Within HSE06, YFe2Al2C in P4/mmm, tetragonal is found to have a volume of the conventional unit cell (Z = 1) of 80.30 Å³.
Bi4O4TeSe in Cmmm, orthorhombic was studied in r²SCAN, where its cell volume equals 391.5 Å³, its number of formula units Z equals 2 and its volume per atom equals 19.58 Å³.
Within PET-MAD-S 1.6 (machine-learned potential), Sc3Ga2AlN6 in P3m1, trigonal is found to have a unit-cell volume (Z = 1) of 152.3 Å³ and a volume per atom of 12.70 Å³.
TiCo4Pt in F-43m, cubic was studied in r²SCAN (remark: doubtful), where its volume of the unit cell equals 296.0 Å³ and its number of atoms in the cell equals 24.
MgTa7O12 in R3, rhombohedral was studied in PBEsol, where its unit cell volume (hexagonal axes) equals 791.4 Å³ and its number of atoms in the cell equals 60.
InGaN2 in P3m1 was studied in GFN1-xTB (tight binding), where its cell volume equals 59.91 Å³ and its number of formula units Z equals 1.
Ge3SiO8 in R-3, rhombohedral was studied in PBEsol, where its conventional cell volume (hexagonal axes) equals 301.0 Å³ and its number of formula units Z equals 3.
Li2AgF5 in Cmcm was studied in PBE, where its unit-cell volume equals 463.2 Å³, its number of formula units Z equals 4 and its volume per atom equals 14.47 Å³.
Within r2SCAN+rVV10, InGa3S5 in R32, rhombohedral is found to have a volume of the unit cell (hexagonal axes) of 2510 Å³ and a number of atoms in the cell of 108.
Within r²SCAN, NaTe in P6_3/mmc, hexagonal is found to have a volume of the conventional unit cell of 256.4 Å³, a number of atoms in the cell of 8 and a volume per atom of 32.05 Å³.
CrS in C2/c, monoclinic was studied in vdW-DF-cx, where its cell volume (8 atoms) equals 109.1 Å³.
Within r²SCAN, orthorhombic MgSiN2 is found to have a unit cell volume of 169.6 Å³ and a number of formula units Z of 4.
Within AM05, In4P2AsSb in I-4 is found to have a volume of the unit cell of 453.7 Å³ and a number of formula units Z of 2.
Within r2SCAN+rVV10, SmAsTe in Pnma, orthorhombic is found to have a volume of the unit cell of 313.4 Å³ and a number of atoms in the cell of 12.
La4Rh2Br3 in P-3m1, trigonal was studied in r2SCAN+rVV10, where its cell volume (Z = 1) equals 271.0 Å³.
TaTiGe2 in Immm was studied in MACE-MPA-0 (machine-learned potential), where its unit cell volume equals 132.1 Å³ and its number of atoms in the cell equals 8.